Calculated properties

TiNH in F-43m; r2SCAN meta-GGA; unit-cell volume: 100.9 Å³; number of formula units Z: 4
B2 CuY; DFT (PBEsol); conventional cell volume (2 atoms): 40.16 Å³
In2GeP2 in No. 160; r2SCAN meta-GGA; unit cell volume (hexagonal axes, Z = 6): 753.9 Å³
Zn2LiO3 in No. 15; DFT (PBEsol); cell volume: 437.2 Å³; number of formula units Z: 8; volume per atom: 9.108 Å³
AsS2 in No. 12; r²SCAN+D3(BJ); unit-cell volume: 269.3 Å³; number of formula units Z: 4; volume per atom: 22.44 Å³
CrRb2Se2 in No. 71; r²SCAN+rVV10; volume of the conventional unit cell: 300.2 Å³; number of formula units Z: 2
FeOsSrO6 in No. 162; DFT (PBEsol) (remark: not the ground state); unit cell volume (18 atoms): 237.0 Å³; volume per atom: 13.17 Å³
W2Pt3 in I4/mmm; DFT-LDA; cell volume: 148.8 Å³; number of atoms in the cell: 10; volume per atom: 14.88 Å³